compound; symmetry; case; theory; remark; result
La3Pt2B2N3; I4/mmm; -; r²SCAN; -; "imaginary part of the interband dielectric function at 0.5 eV 20; imaginary part of the interband dielectric function at 0.75 eV 22; imaginary part of the interband dielectric function at 1 eV 15; imaginary part of the interband dielectric function at 1.25 eV 8.3; imaginary part of the interband dielectric function at 1.5 eV 5.8; imaginary part of the interband dielectric function at 2 eV 5.1"
HfMnO3; R-3, #148; -; HSE06; doubtful; orientationally averaged effective hole mass (harmonic average) 3.404 m₀
K2NpO5Tl; Immm, #71; -; r²SCAN; -; E(VB) − E(VB−1) 0.05 eV
BiIn2LuTe4; P2/m, #10; -; PET-OMat-S (machine-learned potential); -; mean atomic volume 34.3 Å³/atom
Pr5GeSi2; I4/mcm; (110) surface, ending in half a plane of Pr over Si; r²SCAN; -; work function φ 3.17 eV
cubic GeTe(100)/Cu2CdSiSe4(010) interface; -; -; r2SCAN+rVV10; -; "work of separation (WoS) 0.328 J m-2; d_min (film–substrate) 2.41 angstrom; interface dipole potential step ΔV 0.0561 eV"
amorphous HfO2 with a crystalline TiWN2 metal gate, with 7 interfacial O atoms per nm²; -; -; r2SCAN with HSE06 band edges; "a learned potential made the glass; doubtful"; p-type barrier height 2.898 eV
Cd2OSe; I-42d, #122; -; HSE06; -; "calculated Eg (direct) 0.84 eV; calculated energy gap including spin-orbit interaction 0.81 eV; calculated SOC-corrected minimum direct gap 0.81 eV"